{"compound": "trigonal Tl2Bi2SnS6", "space_group": "P-31m, #162", "method": "r2SCAN shifted to the HSE06 gap + spin-orbit coupling", "refractive index at 589 nm (across c)": 4.01, "refractive index at 589 nm (along c)": 3.58}
{"compound": "monoclinic Fe6O7F5", "space_group": "C2, #5", "method": "r2SCAN+U shifted to the HSE06 gap", "refractive index at 589 nm (along a)": 2.04, "refractive index at 589 nm (along b)": 3.12, "refractive index at 589 nm (along c)": 3.47}
{"compound": "monoclinic Na2Dy2B2TeO10", "space_group": "P21/c, #14", "method": "r2SCAN shifted to the HSE06 gap", "refractive index at 589 nm (nearly perpendicular to the ab plane)": 1.77, "refractive index at 589 nm (along b)": 1.77, "refractive index at 589 nm (at 5° from a)": 1.79}
{"compound": "monoclinic K3YPu2S6", "space_group": "C2/m, #12", "method": "r2SCAN+rVV10 shifted to the HSE06 gap", "refractive index at 589 nm (perpendicular to the ab plane)": 2.07, "refractive index at 589 nm (along a)": 2.29, "refractive index at 589 nm (along b)": 2.32}
{"compound": "SrCoPaO5", "space_group": "C2/c", "method": "r2SCAN+U shifted to the HSE06 gap", "refractive index at 589 nm (at 30° from c)": 2.00, "refractive index at 589 nm (along b)": 2.08, "refractive index at 589 nm (at 52° from a)": 2.09}
{"compound": "hexagonal Cu6GeMoS8", "space_group": "P63mc, #186", "method": "r2SCAN shifted to the HSE06 gap", "refractive index at 589 nm (across c)": 3.39, "refractive index at 589 nm (along c)": 3.35}
{"compound": "Tl3Ni2PaO6", "space_group": "C2/m", "method": "r2SCAN+U shifted to the HSE06 gap", "refractive index at 589 nm (nearly perpendicular to the ab plane)": 2.99, "refractive index at 589 nm (at 4° from a)": 3.91, "refractive index at 589 nm (along b)": 4.01}
{"compound": "monoclinic C12H8O4Pb", "space_group": "C2/c, #15", "method": "r2SCAN+rVV10 shifted to the HSE06 gap", "refractive index at 589 nm (along c)": 1.77, "refractive index at 589 nm (along b)": 2.12, "refractive index at 589 nm (perpendicular to the bc plane)": 2.73}